Simulation summary

Cu2CdSiS4 (space group Pmn21) by r2SCAN shifted to the HSE06 gap -> static index of refraction (electronic only) 2.49, optical permittivity ε_opt 6.19, refractive index at a wavelength of 589 nm 2.64, birefringence in the long-wavelength limit 0.055, birefringence at 589 nm 0.069, absorption threshold for vertical transitions at α = 1 μm⁻¹ 2.51 eV
tetragonal ZrRh4Sn6 (space group I-42m, no. 121) by r2SCAN -> dip position in the reflection spectrum 660 nm, reflectance at the dip minimum 44 %
Y2ZnSe4 spinel, p-type transport by r2SCAN with spin–orbit coupling (remark: The undoped crystal's own electrons and holes change the coefficient by 10 μV/K or more up to 10¹⁸ per cm³ at 600 K and up to 10¹⁹ at 900 K, and the second set's often at heavier doping and lower temperature too. Those values, of which some even have their sign reversed, hang on the gap, and on giving electrons and holes the same relaxation time. r2SCAN usually makes a gap too narrow. HSE06 gives these bands a gap of 0.91 eV) -> thermopower at 600 K for a doping level of 1e+18 cm⁻³ 469 uV/K, thermopower at 600 K for a doping level of 1e+19 cm⁻³ 395 uV/K, thermopower at 600 K for a doping level of 1e+20 cm⁻³ 208 uV/K, thermopower at 600 K for a doping level of 1e+21 cm⁻³ 74 uV/K
Hf3Zr3FeTe2 (space group P-62m) by r2SCAN -> magnitude of the Fe spin magnetic moment with spin-orbit coupling 1.61 μ_B, spin contribution to the total magnetic moment with SOC 1.69 μB per formula unit
monoclinic BaLa2WO7 (space group P21/c, no. 14), 600 K by r2SCAN -> κL along a in a single 100 nm grain 1.3 W m⁻¹ K⁻¹, b-axis κph within one 100 nm crystallite 1.4 W m⁻¹ K⁻¹, κL ∥ c (within one 100 nm grain) 1.4 W m⁻¹ K⁻¹
rhombohedral barium zirconate (space group R-3c, no. 167), Zr monovacancy by r2SCAN with HSE06 band edges -> N_unpaired (q = +3) 1, N_unpaired (q = +2) 0.00, N_unpaired (q = +1) 1, N_unpaired (q = 0) 0.00, N_unpaired (q = -4) 0.00
BaMg2AgAu4 (space group R-3m) by r2SCAN -> resistivity–mean free path product along the worst axis 60.6 ×10⁻¹⁶ Ω m²
LuCoO2 (space group R-3m) by r2SCAN+U -> Co quadrupolar coupling constant CQ (absolute value) 56.1 MHz, highest-frequency Co NQR line 12.0 MHz, Vzz at the O nucleus 3.03 ×10²¹ V/m², O quadrupolar asymmetry parameter ηQ 0.01, O quadrupolar coupling constant CQ (absolute value) 1.87 MHz, highest-frequency O NQR line 0.562 MHz
monoclinic Ca2AgGa6 (space group C2/m, no. 12) by r2SCAN (remark: metallic, and in good metals electrons carry most of the heat) -> K/μ 2.19, vl 4.16 km/s, speed of sound (transverse waves) 2.22 km/s, average elastic wave velocity vm 2.48 km/s, Debye characteristic temperature 272 K, minimum lattice thermal conductivity κ_min 0.65 W m⁻¹ K⁻¹
monoclinic Tl2HgMnCl6 (space group C2/m, no. 12) by r2SCAN+U+rVV10 -> Vzz at the Tl nucleus -3.46 ×10²¹ V/m², Tl quadrupolar asymmetry parameter ηQ 0.12, Vzz at the Mn nucleus 0.96 ×10²¹ V/m², Mn quadrupolar asymmetry parameter ηQ 0.58, Mn quadrupolar coupling constant CQ (absolute value) 7.68 MHz, highest-frequency Mn NQR line 2.18 MHz
LaFe2Ga9 (space group P6/mmm), neutral Fe vacancy, 24-atom cell by r2SCAN -> average outward displacement of the defect's nearest neighbors -0.052 Å, largest displacement of a host atom 0.125 Å
orthorhombic Au8AlGe2 (space group Immm, no. 71) by r2SCAN -> mean Bader atomic volume of gold 20.2 Å³, mean Bader atomic volume of aluminum 6.5 Å³, mean Bader atomic volume of germanium 15.7 Å³
WO(P2O7) (space group Pnma) by r2SCAN -> energy separation between the two highest valence bands 0.00 eV
trigonal Hf6N6TeS2 (space group P-31m, no. 162) by PBEsol -> minimum optical phonon frequency ω_min at the Γ point (imaginary modes negative) 49.88 cm-1
La5Se6 (space group C2/m) by r2SCAN+rVV10 -> hyperbolic bandwidth 0.00 eV, mean imaginary part of the interband dielectric function from 800 to 2500 nm 6.2
film of Ni (111) on ZrN (110) (rock salt structure) by r2SCAN+rVV10 -> interfacial work of separation 3.52 J/m^2, work of adhesion (capped at twice the metal surface energy) 3.52 J/m^2, Young contact angle θY 64.9 deg, interfacial separation 2.07 Å
trigonal TiV3W2 (space group P-3m1, no. 164) by r2SCAN -> N(EF) including spin-orbit coupling 0.54 per eV per atom, cohesive energy per atom with spin-orbit coupling (SOC) 5.61 eV atom⁻¹
hexagonal Y3PdGa5 (space group P-62m, no. 189) by r2SCAN -> average Bader charge of Y 1.59 e, average Bader charge of Pd -1.21 e, average Bader charge of Ga -0.71 e
hexagonal TaCoGa (space group P-6m2, no. 187) by r2SCAN -> Vzz at the Ta nucleus -29.3 ×10²¹ V/m², Ta quadrupolar asymmetry parameter ηQ 0.00, Ta quadrupolar coupling constant CQ (absolute value) 2246 MHz, highest-frequency Ta NQR line 481 MHz, Vzz at the Co nucleus 6.93 ×10²¹ V/m², Co quadrupolar asymmetry parameter ηQ 0.08
Ba2SSe (space group P4/mmm) by SCAN -> volume per atom 35 A^3/atom
monoclinic LaOsGeSi (space group P21/m, no. 11) by r2SCAN -> resistivity–mean free path product along the worst axis 31.5 ×10⁻¹⁶ Ω m²
MoRuCoSi3 (space group Pmm2) by PET-OMat-S (machine-learned potential) -> volume per atom 15 A^3/atom
rhombohedral Hf3C2Cl2 (space group R-3m, no. 166) by r2SCAN -> bulk modulus B 55 GPa
KCO2N3 (space group P21/c) by r2SCAN -> square root of the a-axis mean-square displacement of O at 298 K 0.173 Å, rms displacement of O along the b axis at 298 K 0.203 Å, square root of the c-axis mean-square displacement (MSD) of O at 298 K 0.216 Å, square root of the a-axis mean-square displacement of N at 298 K 0.153 Å, rms displacement of N along the b axis at 298 K 0.189 Å, square root of the c-axis mean-square displacement (MSD) of N at 298 K 0.180 Å
SrMg5P4 (space group P-3m1) by r2SCAN -> in-plane electron effective mass m*ab 0.33 mₑ, electron m* (∥ c) 4.6 mₑ
tetragonal DyFeSi3 (space group I4mm, no. 107) by r2SCAN -> shear modulus 74 GPa, elastic modulus (E) 186 GPa
trigonal TlPmGeCl6 (space group P-31c, no. 163) by r2SCAN+rVV10 -> in-plane electron effective mass m*ab 2.4 mₑ, electron m* (∥ c) 2.1 mₑ
KTaO3 (space group Pm-3m), +0.75% shear strain between [110] and [001] by PET-OMAD-S (machine-learned potential) -> strain energy 0.206 meV/atom, shear stress component 0.693 GPa
monoclinic BaGeSe3 (space group C2/m, no. 12) by r2SCAN+rVV10 shifted to the HSE06 gap -> static index of refraction (electronic only) 2.51, optical permittivity ε_opt 6.29, refractive index at a wavelength of 589 nm 2.75, birefringence in the long-wavelength limit 0.192, birefringence at 589 nm 0.263, absorption threshold for vertical transitions at α = 1 μm⁻¹ 2.47 eV
monoclinic Sb2AsS2 (space group C2/m, no. 12) by r2SCAN and r2SCAN+rVV10 -> maximum polar-mode LO frequency ωLO 343 cm-1
monoclinic Sc2GeTe4 (space group C2/m, no. 12) by r2SCAN and r2SCAN+rVV10 -> static dielectric constant κ 48
orthorhombic TiTaNbMo3 (space group Cmm2, no. 35) by PET-MAD-S 1.6 (machine-learned potential) -> minimum optical phonon frequency ω_min at the Γ point (imaginary modes negative) 52.32 cm-1